We ran rev-vdW-DF2 on boron nitride in #42 (+0.5% (010) biaxial strain) and found that its a-axis length is 2.527 Å, its cell length b is 6.600 Å, its unit-cell parameter c is 4.369 Å, its density is 2.262 g/cm3, its mean nearest-neighbor separation is 1.457 Å and its distance from nitrogen to the closest atom in its first coordination shell is 1.457 Å. Experiment gives unstrained BN (zincblende, F-43m) a density of 3.49 g/cm³ (ceramic, sintered compact). We ran r2SCAN+rVV10 on WTeSe in #6 and found that its volume is 23 Å^3/atom. When ordered Ga<sub>0.75</sub>Al<sub>0.25</sub>P in #121 is calculated with PBEsol+D3(BJ) (remark: doubtful), the m<sub>e</sub>* is 0.35 m₀. We ran PBEsol on LaCu<sub>2</sub>Al<sub>2</sub> in #139 and found that its total magnetic moment per atom is 0.0 μB per atom. We ran r²SCAN on NaAu2Al2 in I4/mmm and found that its total magnetic moment per atom is 0.0 μB per atom. We ran PBE0@PBE on a sheet of delta-GaSe in P63mc (2 layers) and found that its surface ionization potential is 6.2 eV. Measurements on GaSe (phase not stated) find a surface ionisation energy of 5.4 eV. We ran PET-OMAD-S (machine-learned potential) on rutile-type osmium dioxide (at 7.5 GPa) and found that its bulk elastic modulus is 316 GPa. We ran r²SCAN on γ-CuI in F-43m and found that its density is 5.79 g/cm3, its E<sub>hull</sub> (compound itself excluded from the hull) is 22 meV per atom and its cohesive energy (E<sub>coh</sub>) is 2.77 eV per atom. As measured, it has a density of 5.686 g/cm³ (zincblende, 300 K, X-ray) and a cohesive energy of 123 kcal/mol, or 2.67 eV per atom. We ran r2SCAN+rVV10 on PbYCuS<sub>3</sub> in #63 and found that its wavenumber of the lowest optical phonon at the Γ point is 16 1/cm and its maximum phonon frequency ω<sub>max</sub> at Γ (with NAC) is 318 1/cm. When K<sub>2</sub>Au<sub>2</sub>S<sub>3</sub> in #63 is calculated with r2SCAN+rVV10, the formation energy from the elements is -0.7 eV per atom. We ran PET-OMat-S (machine-learned potential) on AgCuRu in #156 and found that its formation energy from the elements is 0.3 eV per atom. We ran r²SCAN on Cu<sub>4</sub>H in #221 and found that its computed E<sub>gap</sub> is 0.0 eV.